We ran GAM on tetragonal As3 Be4 Rb1 [P4/mmm, tetragonal] and found that its cell volume (Z = 1) is 147.1 Å³. We ran DFT-PBE on monoclinic ordered Zr0.5Ti0.5O2 [P2/c, monoclinic] and found that its cell volume is 157.3 Å³ and its number of atoms in the cell is 12. When hexagonal lithium potassium sulfate is calculated with DFT-PBE, the cell volume is 206.4 Å³ and the number of atoms in the cell is 14. We ran DFT-PBEsol on hexagonal ordered Ni3Al0.5Ga0.5Si2 [P6/mmm, hexagonal] and found that its cell volume is 153.9 Å³, its number of atoms in the cell is 12 and its volume per atom is 12.83 Å³.